DFT results

Nd3Te4 (space group I-43d) / BEEF-vdW (remark: 4f moments left out) / magnetic moment per atom 0.00 μB per atom
HfPdFeGa (space group #119), strained +2.4% in shear between [001] and [110] / DFT-PBEsol / magnetic moment per atom 0.00 μB per atom
Mg5TiAu6 (space group #71) / DFT-r2SCAN / magnetic moment per atom 0.04 μB per atom
Ni3Te2Se4 (space group #12) / DFT-r2SCAN / magnetic moment per atom 0.00 μB per atom
NiPdNpO6 (space group #163) / r2SCAN+U / magnetic moment per atom 0.33 μB per atom
ZrCu2P2 (space group #164) / DFT-r2SCAN / magnetic moment per atom 0.00 μB per atom
CrIr3 (space group #221) / LDA (VWN) / magnetic moment per atom 0.29 μB per atom
Sc6AlTe2 (space group #189) / DFT-r2SCAN / magnetic moment per atom 0.17 μB per atom
Er2PbC (space group P63/mmc) / DFT-r2SCAN (remark: 4f moments left out) / magnetic moment per atom 0.00 μB per atom
UPtPb (space group #189) / DFT-r2SCAN / magnetic moment per atom 1.00 μB per atom
Fe7Sn (space group I4/mmm), on the lattice of Fe7Ge / DFT-HSE06 / magnetic moment per atom 2.44 μB per atom
Na3Y2PuSe6 (space group #12) / r2SCAN+rVV10 / magnetic moment per atom 0.00 μB per atom